Calculated properties

PBEsol run on LiCuTe (space group F-43m) finished: average electron effective mass = 0.13 mₑ